Simulation summary

Formula & Symmetry & Method & Remark & Magnetic moment [μB/formula unit] \\
\hline
DyInCu₃Au & R3m & DFT-PBEsol & another spin order may be lower & 4.84 \\
CuCo$_{2}$ & P4/mmm & LDA (VWN) & another spin order may be lower & 3.53 \\
BiPd$_{6}$Fe & P4/mmm & DFT (r2SCAN) & - & 0.00 \\
GaInFe$_{2}$Mn$_{4}$ & Pmmm & r2SCAN-L & another spin order may be lower & 13.74 \\
B19 AuTi & - & DFT (r2SCAN) & other calculations of this phase find no net moment & 1.10 \\
CsGeIO$_{6}$ & P312 & r2SCAN+rVV10 & - & 0.00 \\
L10 CdPd & - & DFT (r2SCAN) & - & 0.00 \\
GdB$_{6}$ & Pm-3m & DFT-PBEsol & other calculations of this phase find no net moment & 6.77 \\
Ni$_{4}$Bi$_{3}$LaO$_{12}$ & P1 & r2SCAN+U & - & 0.00 \\
YCuSb2 & P4/nmm & DFT (r2SCAN) & - & 0.00 \\
TiBi$_{2}$O$_{5}$ & Cmc2$_{1}$ & r2SCAN+rVV10 & - & 0.00 \\
Mn$_{3}$Rb$_{2}$S$_{4}$ & Ibam & r2SCAN+rVV10 & - & 0.00 \\
ScZrTc3Ru & P63mc & DFT (r2SCAN) & - & 0.00 \\
Ni$_{2}$CdAsO$_{6}$ & P1 & r2SCAN+U & - & 0.00 \\
CuYI & P-3m1 & r2SCAN+rVV10 & - & 0.00 \\
L10 PdFe & - & DFT-PBEsol & - & 3.34 \\
GaInPu$_{2}$ & P4/mmm & BEEF-vdW & - & 0.00 \\
La$_{3}$CO$_{2}$I$_{3}$ & P-1 & r2SCAN+rVV10 & - & 0.00 \\
Mo$_{4}$TaTi$_{2}$ & R-3m & DFT (r2SCAN) & - & 0.00 \\
RuPaGe & Cmcm & DFT (r2SCAN) & - & 0.00 \\
Zn$_{2}$Pt$_{3}$Fe & P4/mmm & SOGGA & - & 3.58 \\
CdTi$_{3}$ & Pm-3m & DFT (r2SCAN) & - & 4.0 \\
Pt$_{3}$Fe$_{2}$ & I4/mmm & AM05 & another spin order may be lower & 6.95 \\
Sr11Eu3Sn3P12 & R3 & PBE+U & another spin order may be lower & 21.00 \\